[HISS+SOC] Xe (P63/mmc, no. 194) (remark: doubtful: it includes the strain energy of another functional's geometry): energy relative to the fcc structure = 0.24 meV/atom